Calculated properties

Q: What does r2SCAN give for orthorhombic SrZnF₄ (#63)?
A: The formation energy is -3.37 eV/atom.

Task: estimate the r2SCAN result for tetragonal VWN (#129).
Answer: field gradient Vzz (V) -2.22 ×10²¹ V/m², field gradient's asymmetry (V) 0.00, quadrupole coupling size (V) 2.79 MHz, highest NQR line (V) 0.597 MHz, field gradient Vzz (N) -0.17 ×10²¹ V/m² and field gradient's asymmetry (N) 0.00

Q: What does r²SCAN+rVV10 shifted to the HSE06 gap give for CaSnS2 (P21/m)?
A: The calculated onset above band gap is 0.08 eV, the onset of direct absorption at 10 per μm is 1.99 eV, the direct absorption at 589 nm is 12 per μm and the efficiency of an ideal solar cell 0.5 μm thick by direct absorption is 24.3 %.

Q: What does r²SCAN shifted to the HSE06 gap give for triclinic InAsO₄·H₂O (#2)?
A: The refractive index at long wavelengths is 1.73, the electronic permittivity is 3.00, the refractive index at 589 nm is 1.75, the birefringence at long wavelengths is 0.030, the birefringence at 589 nm is 0.030 and the Abbe number is 47.

Q: What does r2SCAN give for hexagonal Pd₄V₃Mo₄N₅ (#187)?
A: The formation energy is -0.67 eV/atom.

Q: What does r²SCAN+rVV10 with HSE06 band edges give for an AlGaAs₂ (112) [zincblende (110)]/MgAs₄ (100) junction?
A: The valence offset (film less substrate) is -0.27 eV and the conduction offset (film less substrate) is 0.08 eV.

Task: estimate the r2SCAN result for an O self-interstitial in hafnium zirconate (#7) (an ordered alloy) (remark: the host may rearrange around O_i(+2)).
Answer: metastable transition level above valence band (+2/+1) 0.10 eV

Task: estimate the r2SCAN result for Ag2FeSiS4 (Fmm2).
Answer: net magnetic moment 0.00 μB/atom

Q: What does r2SCAN give for tetragonal Ba₅Pd₂Sb (#140)?
A: The electrons per atom (filled shells, Sb 5p) is 4.9 and the band centre from the Fermi level (filled shells, Sb 5p) is -2.22 eV.

Q: What does vdW-DF-cx give for rhombohedral LuFe₂O₄ (#166)?
A: The lattice constant a is 3.398 Å and the lattice constant c is 24.977 Å.
In the lab, LuFe2O4 (R-3m) shows a = 3.433 Å ((1,1)-type).

Task: estimate the r2SCAN result for tetragonal Rb₂K₅Au₃O₂ (#139).
Answer: electrons per atom (filled shells, O 2p) 5.4 and band centre from the valence band top (filled shells, O 2p) -0.42 eV

Task: estimate the PET-OMat-S (machine-learned potential) result for Mg2TaIn (P4/mmm) (remark: without LO-TO splitting).
Answer: highest zone-center phonon frequency 289 cm-1